Simulation summary

Compound & Symmetry & Functional & Result \\
\hline
O$_6$PdRbTe & P312 & r2SCAN & N_4d(E$_F$) of Pd in states/(eV·Pd atom) 0.64; N_5s(E$_F$) of Te in states/(eV·Te atom) 0.004; N_5p(E$_F$) of Te in states/(eV·Te atom) 0.016; N_2p(E$_F$) of O in states/(eV·O atom) 0.33 \\
RhS$_6$V$_2$ & C2/m & r²SCAN+rVV10 & N_4d(E$_F$) of Rh in states/(eV·Rh atom) 0.46; N_3d(E$_F$) of V in states/(eV·V atom) 0.80; N_3p(E$_F$) of S in states/(eV·S atom) 0.20 \\